Calculated properties

Formula; Symmetry; Method; Result
Ru2Rh; Cm, monoclinic; r2SCAN; "nearest neighbours (Ru–Rh) 2.63 Å; nearest neighbours (Ru–Ru) 2.64 Å"
AgVF6; P42/mcm; r2SCAN; "nearest neighbours (V–F) 1.79 Å; nearest neighbours (Ag–F) 2.35 Å"
LiTlMoF6; C2, monoclinic; r²SCAN+U; "nearest neighbours (Mo–F) 1.94 Å; nearest neighbours (Li–F) 1.98 Å; nearest neighbours (Tl–F) 2.72 Å"
PbCdSnCl6; P42nm, tetragonal; r²SCAN+rVV10; "nearest neighbours (Cd–Cl) 2.63 Å; nearest neighbours (Sn–Cl) 2.82 Å; nearest neighbours (Pb–Cl) 2.87 Å"
Ge5Se6; C2/m, monoclinic; r2SCAN; nearest neighbours (Ge–Se) 2.61 Å
LaBi2O4Se; P4/mmm; r2SCAN; "nearest neighbours (Bi–O) 2.25 Å; nearest neighbours (La–O) 2.49 Å; nearest neighbours (Bi–Se) 3.51 Å"
NbIrSe4; Pmn21; r²SCAN+rVV10; "nearest neighbours (Nb–Se) 2.46 Å; nearest neighbours (Ir–Se) 2.50 Å"
CaZnGa; P63/mmc, hexagonal; r2SCAN; "nearest neighbours (Zn–Ga) 2.57 Å; nearest neighbours (Ca–Zn) 3.17 Å"
CsN3O4; Pca21, orthorhombic; r2SCAN; "nearest neighbours (N–O) 1.23 Å; nearest neighbours (N–N) 1.36 Å; nearest neighbours (Cs–O) 3.09 Å"
Dy3NiGaS7; P63, hexagonal; r2SCAN; "nearest neighbours (Ga–S) 2.24 Å; nearest neighbours (Ni–S) 2.42 Å; nearest neighbours (Dy–S) 2.74 Å"
Pt2Cu; Cmcm, orthorhombic; r2SCAN; nearest neighbours (Pt–Cu) 2.65 Å
(NO2)BF4; P21/c, monoclinic; r²SCAN+rVV10; "nearest neighbours (N–O) 1.11 Å; nearest neighbours (B–F) 1.40 Å"
CsWCl6; R-3, rhombohedral; r²SCAN+U+rVV10; "nearest neighbours (W–Cl) 2.34 Å; nearest neighbours (Cs–Cl) 3.60 Å"
Ag2PtBr5; Cmcm, orthorhombic; r²SCAN+rVV10; "nearest neighbours (Pt–Br) 2.45 Å; nearest neighbours (Ag–Br) 2.72 Å"
Ca2AgGe3; Fmmm; r2SCAN; "nearest neighbours (Ge–Ge) 2.42 Å; nearest neighbours (Ag–Ge) 2.49 Å; nearest neighbours (Ca–Ge) 3.23 Å; nearest neighbours (Ca–Ag) 3.28 Å"
Sr2CoSi2O7; P-421m; r²SCAN+U; "nearest neighbours (Si–O) 1.60 Å; nearest neighbours (Co–O) 1.96 Å; nearest neighbours (Sr–O) 2.55 Å"
Sr8Ag2Ga; Cm; r2SCAN; "nearest neighbours (Sr–Ag) 3.21 Å; nearest neighbours (Sr–Ga) 3.28 Å"
Ac2MgCoO6; Fm-3m, cubic; r²SCAN+U; "nearest neighbours (Co–O) 1.88 Å; nearest neighbours (Mg–O) 2.03 Å; nearest neighbours (Ac–O) 2.77 Å"
Sc4ZrRh; C2/m, monoclinic; r2SCAN; "nearest neighbours (Sc–Rh) 2.66 Å; nearest neighbours (Sc–Zr) 3.11 Å"
CuCo2Fe3(PO4)6; R3; r²SCAN+U; "nearest neighbours (P–O) 1.51 Å; nearest neighbours (Fe–O) 1.90 Å; nearest neighbours (Cu–O) 1.91 Å; nearest neighbours (Co–O) 2.04 Å"
ordered Ba0.5Ca0.5La; P4mm, tetragonal; r2SCAN; "nearest neighbours (La–La) 3.67 Å; nearest neighbours (Ba–Ba) 3.92 Å; nearest neighbours (Ca–Ca) 3.92 Å"
cubic N2O4; Im-3; r²SCAN+rVV10; nearest neighbours (N–O) 1.19 Å
MnZrSe3; P21/m; r²SCAN+rVV10; "nearest neighbours (Mn–Se) 2.57 Å; nearest neighbours (Zr–Se) 2.65 Å"
C13H17NO3SSe2; P-1, triclinic; r²SCAN+rVV10; "nearest neighbours (H–O) 0.98 Å; nearest neighbours (H–N) 1.02 Å; nearest neighbours (C–H) 1.08 Å; nearest neighbours (C–C) 1.38 Å; nearest neighbours (O–S) 1.44 Å; nearest neighbours (C–Se) 1.98 Å"